Simulation summary

PbSnSeTe [P2/m], sulfur at the tellurium position (next to 2 Pb and 4 Sn), S doping level: 6.25% by HSE06 → calculated gap between filled and empty levels 0.174 eV
divanadium pentoxide [P-1], yttrium at the vanadium position (5-fold site), sublattice concentration 1/8 by HSE06 → calculated gap between filled and empty levels 2.056 eV, net spin moment of the cell 2 μB, largest spin moment on one atom 1.352 μB
Sn6SiO8 [I-4m2], Na substituting for Sn, 1 in 12 by PBE0 → calculated gap between filled and empty levels 0.000 eV
Cd6HgTe7 [R3m], neutral cadmium-on-tellurium antisite (site 2 of 7), supercell size: 42 atoms by r²SCAN → calculated gap between filled and empty levels 0.074 eV
stannite Cu2ZnGeS4 [I-42m], W substituting for Zn, 1 in 4 by r2SCANh (remark: doubtful: the moment doesn't fit the electron count, so bands are partly filled on this k-mesh) → calculated gap between filled and empty levels 0.000 eV, net spin moment of the cell 1.5 μB, largest spin moment on one atom 1.023 μB
B3P2As [P3m1], neutral arsenic vacancy defect, supercell size: 24 atoms by DSH (remark: doubtful) → calculated gap between filled and empty levels 0.000 eV, net spin moment of the cell 0.250 μB, largest spin moment on one atom 0.088 μB